Computed values

Task: estimate the HSE result for monoclinic Sr4Sb2O9 (P21/c).
Answer: theoretical minimum direct band gap 3.37 eV

Task: estimate the r²SCAN+rVV10 result for Na2S3 (Imm2).
Answer: theoretical minimum direct band gap 1.79 eV

Task: estimate the HSE result for orthorhombic C4H4N2NiO10V4 (Cmcm).
Answer: theoretical minimum direct band gap 1.66 eV

Task: estimate the HSE result for Rb3TbHo2O6 (C2/m) (remark: 4f levels left out).
Answer: theoretical minimum direct band gap 5.18 eV